Simulation summary

Q: What does r²SCAN+rVV10 give for amorphous Nb2O5-HfO2 (molar ratio 37.9:62.1) (remark: a learned potential made the glass)?
A: The harmonic heat capacity (100 K) is 0.151 J/(g K), the harmonic heat capacity (150 K) is 0.226 J/(g K), the harmonic heat capacity (200 K) is 0.285 J/(g K), the harmonic heat capacity (250 K) is 0.329 J/(g K), the harmonic heat capacity (300 K) is 0.362 J/(g K) and the harmonic heat capacity (400 K) is 0.405 J/(g K).

Task: estimate the r²SCAN+rVV10 result for amorphous Ge38As23Te39 (remark: a learned potential made the glass).
Answer: harmonic heat capacity (500 K) 0.260 J/(g K) and harmonic heat capacity (600 K) 0.261 J/(g K)

Q: What does r²SCAN+rVV10 give for amorphous Ta2O5-doped HfO2 (9.3 mol% Ta2O5) (remark: a learned potential made the glass)?
A: The harmonic heat capacity (500 K) is 0.323 J/(g K) and the harmonic heat capacity (600 K) is 0.334 J/(g K).

Q: What does r²SCAN+rVV10 give for amorphous La0.54Y0.24Al0.22O0.77N0.49 (remark: a learned potential made the glass)?
A: The harmonic heat capacity (500 K) is 0.424 J/(g K) and the harmonic heat capacity (600 K) is 0.435 J/(g K).